- Cm₂Se₂S [Cmcm]: r²SCAN+rVV10 magnitude of the Cm spin magnetic moment with spin-orbit coupling 6.50 Bohr magnetons
- silver(I) tellurite [P2₁/c], Ag vacancy (V_Ag), 4e site (0.26, 0.75, 0.89), in equilibrium with the decomposition products of the host: r²SCAN with HSE06 band edges (remark: further charges may be stable) energy of defect formation with the Fermi level at the gap centre 0.15 eV